Calculated properties

Within HSE06, ordered Sn<sub>0.2</sub>Si<sub>0.8</sub> in C2/m (in the GeSi<sub>4</sub> lattice) is found to have a calculated E<sub>g</sub> (direct) of 0.788 eV.

Within HSE06, the (001) surface plane of silver platinum gallium oxide AgPtGaO<sub>4</sub> in Imma (half a layer of Ga termination above 2 O, from the bulk band edges) is found to have a surface IP of 5.35 eV.